Ag3Ga2Al in No. 59
functional: r2SCAN meta-GGA
PDOS(EF) of silver 4d orbitals per eV per atom of Ag: 0.051
PDOS(EF) of gallium 4s orbitals per eV per atom of Ga: 0.10
PDOS(EF) of gallium 4p orbitals per eV per atom of Ga: 0.28
PDOS(EF) of aluminum 3p orbitals per eV per atom of Al: 0.26

La8(N3)N4F11 in No. 12
functional: r2SCANh
volume: 17 Å³/atom